Pt<sub>2</sub>CsS<sub>3</sub> (R-3m, No. 166) by PBE => volume of the conventional unit cell (hexagonal axes, 36 atoms) 966.6 Å³, volume per atom 26.85 Å³